We ran r2SCAN + spin-orbit coupling on Fe1 Hf1 Ru1 Zr1 [F-43m] and found that its orbital moments (spins along a, Ru) is 0.003 μB.
We ran PBEsol on Rb2PdTeSe [Imm2] and found that its bulk modulus is 26 GPa.
We ran r2SCAN on the (321) facet of CuAl2-type Ta₂Ni [I4/mcm] (nonmagnetic calculation) and found that its surface energy is 3.0 J/m².
When C5H9NO4 [Ibam] is calculated with r2SCAN+rVV10 shifted to the HSE06 gap, the refractive index at long wavelengths is 1.61, the electronic permittivity is 2.61, the refractive index at 589 nm is 1.64, the birefringence at long wavelengths is 0.262, the birefringence at 589 nm is 0.294 and the Abbe number is 35.
We ran r2SCAN on La2O2(O2) [Immm] and found that its energy above hull is 78 meV/atom, its cohesive energy is 6.27 eV/atom and its density is 5.73 g/cm³.
We ran r2SCAN shifted to the HSE06 gap on barium tetrafluorostannate [Amm2] and found that its refractive index at 589 nm (along a) is 1.69, its refractive index at 589 nm (along b) is 1.69 and its refractive index at 589 nm (along c) is 1.66.
We ran r2SCAN on the (110) surface of Co2SiO4 [Fd-3m] and found that its surface energy is 1.3 J/m².
We ran PET-OMat-S (machine-learned potential) on ordered Cd₀.₇₅Zn₀.₂₅S₀.₇₅Te₀.₂₅ [P3m1] ((0001) plane strained biaxially by +1.5%) and found that its lowest optical phonon at the zone centre (negative if imaginary) is 28.48 cm⁻¹.